Task: estimate the PBEsol result for Sr4B2O6BrCl in P3m1.
Answer: elastic constant C13 27.56 GPa, elastic constant C33 76.90 GPa, elastic constant C44 18.01 GPa, Poisson's ratio (Hill average) 0.284, longitudinal speed of sound in a polycrystal 4.896 km/s and transverse speed of sound in a polycrystal 2.687 km/s

Task: estimate the HSE06+D3(BJ) result for HfS3Se3Sn2 in P3m1.
Answer: elastic constant C13 14.59 GPa, elastic constant C33 44.70 GPa, elastic constant C44 13.84 GPa and Poisson's ratio (Hill average) 0.233